Calculated properties

With r²SCAN+rVV10, we obtain for a (100)-oriented surface of tetragonal barium titanate (atoms: as cut, against: Si) a surface semilocal ionisation energy of 4.84 eV, a surface semilocal electron affinity of 2.61 eV, a barrier for electrons from silicon without a hybrid of 1.96 eV, a barrier for holes from silicon without a hybrid of -0.46 eV and a limiting barrier from silicon without a hybrid of -0.46 eV. Experimentally, BaTiO3 (P4mm) has a surface electron affinity of 3.82 eV.

With r²SCAN+rVV10, we obtain for a (010)-oriented surface of orthorhombic gadolinium oxynitrate (GdO(NO3)) (space group Aem2) a surface semilocal ionisation energy of 7.66 eV and a surface semilocal electron affinity of 4.31 eV.

With r²SCAN+rVV10, we obtain for a (101)-oriented surface of monoclinic SrCa4O5 (space group C2/m) (atoms: as cut) a surface semilocal ionisation energy of 4.52 eV and a surface semilocal electron affinity of 0.48 eV.